Simulation summary

Interstitial H in Ba2InO3F (P4/nmm) (in the growth that favours it most) was studied in r²SCAN with HSE06 band edges (remark: further charges may be stable), where its defect formation energy at the valence band maximum (q = +1) equals -0.76 eV and its defect formation energy at the valence band maximum (q = -1) equals 3.91 eV.
PdGeTeS2 (C2/m) was studied in r²SCAN+rVV10, where its E_above_hull equals 79 meV atom⁻¹, its E_coh equals 3.76 eV per atom, its theoretical density equals 5.08 g/cm³ and its formation energy with SOC equals -0.325 eV per atom.